Simulation summary

monoclinic In3AlTe6 in Cm, #8 was studied in rVV10, where its cell volume V equals 677.4 Å³ and its number of formula units Z equals 2.